First-principles data

[DFT-r2SCAN] MnRh₀.₇₅Ir₀.₂₅ (Pm3̄m), statistically disordered mixed crystal: ΔH_mix = 22.1 meV atom⁻¹, interaction parameter Ω = 0.235 eV per shared site, density = 10.72 g/cc, departure of the cell volume from Vegard's law (positive if larger) = 0.2 %
[r2SCAN shifted to the HSE06 gap] YBi₂ScO₆ (R3): static refractive index n(0) = 2.23, optical permittivity ε_opt = 4.98, refractive index at 589 nm = 2.31, long-wavelength refractive-index anisotropy = 0.036, birefringence Δn at 589 nm = 0.045, Abbe's number = 22
[DFT-r2SCAN] PdF₃ (P321): density = 4.77 g/cc
[MACE-MPA-0 (machine-learned potential)] MnPd2In (Fm-3m), +1.5% biaxial strain in the (001) plane: lowest optical-branch frequency at the BZ center (negative for an imaginary mode) = 109.5 cm⁻¹
[DFT-r2SCAN] Al₃Sb₂As (Cmcm), +1.2% uniaxial deformation along [001]: density of states N(E) averaged over approximately E_F ± 0.4 eV = 0.306 states/eV per atom, energy relative to the unstrained structure = 1.006 meV atom⁻¹, uniaxial stress (tension positive) = 1.087 GPa
[DFT-r2SCAN] Ca₃Ni₃Al (Cmcm): elastic stiffness C44 = 29.6 GPa, elastic stiffness C55 = 31.9 GPa, elastic stiffness C66 = 31.9 GPa
[DFT-r2SCAN] Ni₅Sn (C2/m): density of states N(E) averaged over approximately E_F ± 0.2 eV = 1.172 states/eV per atom
[r2SCAN+U] Sr₂Cr₂O₇ (C2/m): elastic stiffness C46 = 22.4 GPa
[r2SCAN+U] CsNiTc₂O₈ (P1̄): net magnetic moment μ = 0.08 μB/atom
[DFT-r2SCAN] Y₂GeO₅ (C2/c): optical permittivity ε_opt = 3.46, vibrational part of the static dielectric constant = 8.12, refractive index = 1.86, birefringence Δn = 0.023, sub-bandgap reflectance = 0.090, electronic polarizability = 12.2 Å³ per formula unit; vs measured: Y2GeO5 (phase not stated): refractive index = 1.848
[DFT-r2SCAN] Ti₂Pt₂Au (P4/mbm): ε_2^inter(3 eV) = 14, ε_2^inter(5 eV) = 16
[DFT-r2SCAN] CsNH₂ (P1): hole effective mass at 4° from [11̄1̄] = 0.93 mₑ, hole effective mass at 7° from [111̄] = 6.7 mₑ, hole effective mass at 10° from [101] = 14 mₑ
[DFT-HSE06] Pb₂Ag₂SeTeF₂ (P4mm): volume per atom = 21.6 Å^3/atom
[DFT-HSE06] Rb₂AsBr₅ (I4mm): calculated band gap = 3.33 eV
[r2SCAN+rVV10] YSb(100)/YNiSb(100) stack: minimum interfacial distance = 2.66 Å, interface dipole = 0.39 eV
[DFT-r2SCAN] TeSO₄ (Cc): elastic stiffness C46 = -9.3 GPa